First-principles data

Q: What does r2SCAN+U give for tetragonal NiAs2O4 (P42/mbc, tetragonal)?
A: The unit-cell volume is 385.3 Å³ and the number of formula units Z is 4.

Q: What does DFT-PBEsol give for cubic magnesium sulfide (MgS) (F-43m, cubic)?
A: The unit-cell volume (8 atoms) is 180.2 Å³.